Crystal & Space group & Theory & Quadrupole coupling size (Cr) [MHz] & Highest NQR line (Cr) [MHz] & Field gradient Vzz (N) [×10²¹ V/m²] & Field gradient's asymmetry (N) & Quadrupole coupling size (N) [MHz] & Highest NQR line (N) [MHz] \\
\hline
CrSr$_{3}$N$_{3}$ & P6$_{3}$/m, #176 & r2SCAN & 48.0 & 24.0 & 3.99 & 0.35 & 1.97 & 1.65 \\